Calculated properties

Task: estimate the r²SCAN+SOC result for MnP-type WP [Pnma, No. 62].
Answer: conventional cell volume 116.3 Å³ and number of atoms in the cell 8

Task: estimate the r²SCAN+U+rVV10 result for Ti4Ge7MoF32 [P1, No. 1].
Answer: conventional cell volume (Z = 1) 631.8 Å³

Q: What does PBEsol give for Ga2AlAs2Bi [P3m1, No. 156]?
A: The conventional cell volume (12 atoms) is 307.3 Å³.

Task: estimate the rev-vdW-DF2 result for HfSnS2Se2 [C2/m, No. 12].
Answer: conventional cell volume 292.7 Å³, number of formula units Z 2 and volume per atom 24.39 Å³

Task: estimate the PBEsol result for IrNb5 [C2/m, No. 12].
Answer: conventional cell volume 202.4 Å³ and number of formula units Z 2

Task: estimate the PET-OMat-S (machine-learned potential) result for Cr2Zr3N5 [C2/m, No. 12].
Answer: conventional cell volume (Z = 2) 216.9 Å³ and volume per atom 10.85 Å³

Task: estimate the HSE06 result for In2BaTe4 [P4/nbm, No. 125].
Answer: conventional cell volume 538.4 Å³ and number of atoms in the cell 14

Task: estimate the r2SCAN result for SnCo7 [Fm-3m, No. 225].
Answer: conventional cell volume 386.5 Å³, number of atoms in the cell 32 and volume per atom 12.08 Å³

Task: estimate the r2SCAN result for B1 CaS.
Answer: conventional cell volume (8 atoms) 185.7 Å³

Q: What does r2SCAN give for Ge5S2Se2Te [C2/m, No. 12]?
A: The conventional cell volume (20 atoms) is 455.0 Å³.

Q: What does r²SCAN+rVV10 give for MnNdAsTe [Pmmn, No. 59]?
A: The conventional cell volume (Z = 2) is 211.3 Å³.

Q: What does r²SCAN+rVV10 give for NH4La(C2O4)(SO4)·H2O [P2_1/c, No. 14]?
A: The conventional cell volume (Z = 4) is 814.4 Å³.

Q: What does MACE-MPA-0 (machine-learned potential) give for Zn6S5O [Pm]?
A: The conventional cell volume (12 atoms) is 224.6 Å³ and the volume per atom is 18.71 Å³.

Q: What does PET-MAD-S 1.6 (machine-learned potential) give for CaZn2N2 [P-3m1]?
A: The conventional cell volume is 61.45 Å³ and the number of formula units Z is 1.

Q: What does HSE06 give for VW2 [I4/mmm]?
A: The conventional cell volume (Z = 2) is 88.86 Å³.

Q: What does optB86b-vdW give for Sn3SrSe4 [Pm, No. 6]?
A: The conventional cell volume is 226.1 Å³, the number of formula units Z is 1 and the volume per atom is 28.26 Å³.

Q: What does MACE-MPA-0 (machine-learned potential) give for Sc4Rb3CsS8 [R3m, No. 160]?
A: The conventional cell volume (hexagonal axes) is 1213 Å³ and the number of formula units Z is 3.

Task: estimate the r2SCAN result for GaCuCl4 [Pna2_1, No. 33].
Answer: conventional cell volume 608.4 Å³, number of atoms in the cell 24 and volume per atom 25.35 Å³

Task: estimate the SevenNet-l3i5 (machine-learned potential) result for RbNaPb2Br6 [P4/mmm].
Answer: conventional cell volume 423.0 Å³ and number of formula units Z 1

Q: What does HSE06 give for Ir3La [R-3m, No. 166]?
A: The conventional cell volume (hexagonal axes, Z = 9) is 658.8 Å³ and the volume per atom is 18.30 Å³.

Q: What does r2SCAN give for CoMnB [Fmmm, No. 69]?
A: The conventional cell volume (Z = 8) is 218.6 Å³.

Q: What does r²SCAN+rVV10 give for C28H26N4S4 [P-1, No. 2]?
A: The conventional cell volume is 621.2 Å³ and the number of formula units Z is 1.

Task: estimate the MACE-MPA-0 (machine-learned potential) result for Ni [P6/mmm, No. 191].
Answer: conventional cell volume (3 atoms) 32.89 Å³ and volume per atom 10.96 Å³

Q: What does SevenNet-0 (machine-learned potential) give for ZrSi3O8 [P-4m2, No. 115]?
A: The conventional cell volume (Z = 1) is 244.7 Å³.